First-principles data

LaPS4 (I41/acd) (at 300 K) was studied in r²SCAN+rVV10, where its κph ∥ a equals 2.3 W m⁻¹ K⁻¹, its phonon thermal conductivity along b equals 2.3 W m⁻¹ K⁻¹ and its phonon thermal conductivity parallel to c equals 2.4 W m⁻¹ K⁻¹.
monoclinic CaAgPdF6 (C2/c) was studied in r2SCAN meta-GGA, where its C46 equals -1.6 GPa.